brownmillerite Sr2In2O5 | HSE | κ_ph(300 K) along a from HSE06 Boltzmann transport calculations 2.16 W/(m K) | lattice contribution to the thermal conductivity along b at 300 K (Boltzmann transport, HSE06 hybrid functional) 2.31 W/(m K) | κ_L,c (300 K, BTE, HSE06) 2.44 W/(m K) | mean free path above which phonons carry half of the heat at 300 K (Boltzmann transport, HSE06) 23.4 nm | direction-averaged LTC in the isotopically pure limit at 300 K (phonon BTE at the HSE06 level) 2.30 W/(m K) | Γ_4ph/Γ_total of heat-carrying modes (300 K, BTE, HSE06) 9.0 %
alpha-MnMoO4-type chromium(III) vanadate (space group C2/m) | HSE (remark: without scattering by spins) | κ_ph(300 K) along a from HSE06 Boltzmann transport calculations 11.56 W/(m K) | lattice contribution to the thermal conductivity along b at 300 K (Boltzmann transport, HSE06 hybrid functional) 10.29 W/(m K) | κ_L,c (300 K, BTE, HSE06) 12.29 W/(m K) | direction-averaged LTC in the isotopically pure limit at 300 K (phonon BTE at the HSE06 level) 11.51 W/(m K) | κ_ph at 300 K along the most thermally conductive direction, from the BTE at the HSE06 level 12.77 W/(m K)
Ag2InGaTe4 (space group I-4) | HSE | κ_ph(300 K) along a from HSE06 Boltzmann transport calculations 2.03 W/(m K) | lattice contribution to the thermal conductivity along b at 300 K (Boltzmann transport, HSE06 hybrid functional) 2.03 W/(m K) | κ_L,c (300 K, BTE, HSE06) 2.01 W/(m K) | mean free path above which phonons carry half of the heat at 300 K (Boltzmann transport, HSE06) 140.4 nm | direction-averaged LTC in the isotopically pure limit at 300 K (phonon BTE at the HSE06 level) 2.03 W/(m K) | Γ_4ph/Γ_total of heat-carrying modes (300 K, BTE, HSE06) 20.9 %